At the PBE level, fluorite-type Al2Cu (Fm-3m) shows a volume of the conventional unit cell (12 atoms) of 194.1 Å³. At the LC-ωPBE level, scandium sesquioxide (P6_3/mmc, No. 194) shows a volume of the conventional unit cell (10 atoms) of 121.8 Å³. According to PBEsol, L10 FeNi (P4/mmm) has a volume of the conventional unit cell (2 atoms) of 21.49 Å³ and a volume per atom of 10.75 Å³. According to AM05, LiCu3TiS4 (P-43m, No. 215) has a volume of the conventional unit cell (9 atoms) of 160.8 Å³. At the r2SCAN level, Ag2InAl2 (P4/mbm) shows a volume of the conventional unit cell (Z = 2) of 188.9 Å³. According to PBEsol, nickel monosilicide (Pmmn, No. 59) has a volume of the conventional unit cell of 45.23 Å³ and a number of atoms in the cell of 4. According to r2SCAN, Ta2S3 (P6_322, No. 182) has a volume of the conventional unit cell (Z = 4) of 363.4 Å³. At the MACE-MPA-0+D3(BJ) (machine-learned potential) level, metatelluric acid (P2_12_12_1, No. 19) shows a volume of the conventional unit cell (Z = 4) of 338.4 Å³. According to r2SCAN, cryolite-type sodium hexahydroaluminate has a volume of the conventional unit cell of 223.2 Å³ and a number of atoms in the cell of 20. According to MACE-MPA-0 (machine-learned potential), WRuCu (I4mm, No. 107) has a volume of the conventional unit cell (Z = 2) of 82.45 Å³. At the r2SCAN level, CoAs (P63/mmc) shows a volume of the conventional unit cell of 54.16 Å³ and a number of atoms in the cell of 4. According to r²SCAN+rVV10, HgPb3 (P4/mmm, No. 123) has a volume of the conventional unit cell (4 atoms) of 114.3 Å³ and a volume per atom of 28.57 Å³.